{"formula": "hexagonal Al4SiC4", "xc": "G0W0 with the Wannier-Mott model (from r²SCAN)", "remark": "with the binding by the Wannier-Mott model", "lowest zero-momentum exciton energy EX (G0W0/BSE) [eV]": 2.85}